## rhombohedral Y3MgPd8 [R3m]
DFT-r2SCAN results
resistivity times mean free path along worst axis: 23.5 ×10⁻¹⁶ Ω m²

## rhombohedral CuAu4Zn2Sn [R-3m]
DFT-r2SCAN results
resistivity times mean free path along worst axis: 10.5 ×10⁻¹⁶ Ω m²

## orthorhombic Hf3PdN [Cmcm]
DFT-r2SCAN results
resistivity times mean free path along worst axis: 24.8 ×10⁻¹⁶ Ω m²

## Mg14GaSn [P4/mmm]
DFT-r2SCAN results
resistivity times mean free path along worst axis: 12.3 ×10⁻¹⁶ Ω m²

## monoclinic Cu2Zn8Ga [C2/m]
DFT-r2SCAN results
resistivity times mean free path along worst axis: 14.4 ×10⁻¹⁶ Ω m²

## rhombohedral Ba2Pd5Au12 [R-3m]
DFT-r2SCAN results
resistivity times mean free path along worst axis: 26.7 ×10⁻¹⁶ Ω m²

## tetragonal Ru5Al4Si [P4/mmm]
DFT-r2SCAN results
resistivity times mean free path along worst axis: 9.20 ×10⁻¹⁶ Ω m²

## rhombohedral Ca4ScNb3N8 [R-3m]
DFT-r2SCAN results
resistivity times mean free path along worst axis: 23.6 ×10⁻¹⁶ Ω m²